Computed values

Au2AlCrO4 (space group No. 166) by r2SCAN+U → D_calc 9.64 g/cm^3, formation energy ΔE_cp relative to the most competing phases 16 meV atom⁻¹
ThIrP (space group P63/mmc) by r2SCAN → formation energy from the elements -1.4 eV atom⁻¹
L21 HfNi2Al, cell parameters taken from HfNi2Ga by LDA → mean density of states in a window of roughly ±0.2 eV centred on E_F 0.689 states/eV per atom, average band velocity magnitude at E_F 4.017 10⁵ m/s, largest atomic spin magnetic moment 0.000 μB
spodumene (LiAlSi2O6) by r2SCAN → D_calc 3.17 g/cm^3, formation energy ΔE_cp relative to the most competing phases 7 meV atom⁻¹, E_coh per atom 6.18 eV atom⁻¹; vs experimental value: density 3.13 g/cm³ (spodumene)